Calculated properties

## SiSSe (space group P21/c), sheet, 1 layer
HSE06+D3 results
valence band maximum below the vacuum level: 6.9 eV

## (001)-oriented CuTb2KS4 surface (space group #63), S termination above Tb, from the bulk band edges
r2SCAN results
remark: 4f levels left out
valence band maximum below the vacuum level: 5.2 eV

## (001)-oriented MgCuLaSe3 surface (space group #11), Se termination above MgSe, from the bulk band edges
HSE06 results
valence band maximum below the vacuum level: 5.6 eV

## (001)-oriented Sb3AsTe6 surface (space group #11), Te termination above Sb, Te and Sb, from the bulk band edges
r2SCAN+rVV10 results
valence band maximum below the vacuum level: 4.7 eV

## (010)-oriented Ti2AlCs2BO8 surface (space group #33)
r2SCAN results
valence band maximum below the vacuum level: 6.4 eV

## (123)-oriented AlAg2BO4 surface (space group #82), O termination above Ag (out of AgO) and Ag, from the bulk band edges
HSE06 results
valence band maximum below the vacuum level: 5.9 eV

## Sn2ZrSe6 (space group #148), ultrathin sheet, thickness of 3 layers
BEEF-vdW results
valence band maximum below the vacuum level: 6.3 eV

## HgTe (space group P3221), (10-12) surface, ending in Te over Hg3Te, from the bulk band edges
r2SCAN+rVV10 results
valence band maximum below the vacuum level: 5.0 eV
experiment: HgTe (F-43m): surface ionisation energy 5.5 eV (photoelectric threshold)